monoclinic In3GaN2As2 [Cm] by DFT-PBEsol => cell volume 314.2 Å³, number of formula units Z 2, volume per atom 19.64 Å³
orthorhombic La2NCl2F [Ibam] by r2SCANh => cell volume 487.4 Å³, number of atoms in the cell 24, volume per atom 20.31 Å³
KTaSe2 [P63/mmc] by DFT-PBEsol => cell volume (8 atoms) 176.4 Å³
orthorhombic intermetallic Ca2PtAu [Amm2] by PET-OMat-S (machine-learned potential) => cell volume 195.9 Å³, number of atoms in the cell 8
rhombohedral rubidium lithium gallium bromide (RbLiGa2Br8) [R-3] by r2SCAN+rVV10 => cell volume (hexagonal axes) 1073 Å³, number of formula units Z 3, volume per atom 29.81 Å³
trigonal HfSn2S3Se3 [P3m1] by r2SCAN+D3(BJ) => cell volume (9 atoms) 219.1 Å³
NaCrTe2 [P63/mmc] by DFT-r2SCAN => cell volume (Z = 2) 214.2 Å³
BaMn2Bi2 [P-3m1] by DFT-HSE06 (remark: not the ground state) => cell volume (Z = 1) 167.1 Å³
Ba4Se3S5 [P1] by DFT (LDA) => cell volume 343.5 Å³, number of formula units Z 1, volume per atom 28.62 Å³
monoclinic Cd8O2SeS5 [Pm] by DFT-HSE06 => cell volume (Z = 1) 373.1 Å³
monoclinic intermetallic BaIn2Pb2 [C2/m] by DFT-r2SCAN => cell volume 335.7 Å³, number of formula units Z 2
tetragonal intermetallic LiSc [P4/mmm] by DFT-PBEsol => cell volume 176.5 Å³, number of formula units Z 4